DFT results

Within r²SCAN, tetragonal Ga2Au2La [P4/nmm, no. 129] is found to have a states at Fermi level with spin-orbit coupling of 0.52 per eV per atom.
tetragonal CuIr2Rh9 [P4/mmm, no. 123] was studied in r²SCAN, where its states at Fermi level with spin-orbit coupling equals 1.14 per eV per atom and its cohesive energy with spin-orbit coupling equals 5.32 eV/atom.
Within BEEF-vdW, WMoS4 [P-6m2] (-3% uniaxial strain along [11-20], other dimensions held) is found to have a lowest optical phonon at the zone centre (negative if imaginary) of 14.99 cm⁻¹.
Ruddlesden–Popper Ti3Gd2Na2O10 was studied in r²SCAN+U, where its net magnetic moment equals 0.00 μB per atom.